{"compound": "Sn4Bi2Se7", "space_group": "#12", "method": "HSE06+SOC", "Seebeck coefficient α (undoped, direction of maximum σ, T = 300 K) [uV/K]": -81, "Seebeck coefficient α (undoped, direction of maximum σ, T = 600 K) [uV/K]": -59, "Seebeck coefficient α (undoped, direction of maximum σ, T = 900 K) [uV/K]": -43, "undoped Seebeck coefficient along the second-best conducting direction at 300 K [uV/K]": -61, "undoped Seebeck coefficient along the second-best conducting direction at 600 K [uV/K]": -84, "undoped Seebeck coefficient along the second-best conducting direction at 900 K [uV/K]": -91}